1. InZr2F9 (space group P-3m1): DFT-PBE mass density 2.85 g/cm³, signed distance to the hull of all other phases (positive above) -4 meV/atom, cohesive energy 5.48 eV atom⁻¹
2. cubic AsB, +3% equibiaxial strain in (001), other strain components zero: HSE06+D3(BJ) calculated smallest direct gap 3.742 eV; vs measured: unstrained AsB (F-43m): smallest direct gap 4.12 eV (298 K, ellipsometry)
3. Al<sub>2</sub>CoRu (space group I4/mmm, #139): DFT-PBE electronic DOS in a window of about ±0.2 eV centered on the Fermi energy 0.495 states/eV per atom
4. Ge<sub>2</sub>TaTi (space group P4/mmm, #123): DFT-PBEsol electronic DOS in a window of about ±0.2 eV centered on the Fermi energy 0.586 states/eV per atom, mean Fermi speed 4.131 10⁵ m/s, G<sub>VRH</sub> 54.58 GPa, E<sub>VRH</sub> 145.3 GPa, elastic modulus C<sub>11</sub> 215.8 GPa, elastic modulus C<sub>12</sub> 168.9 GPa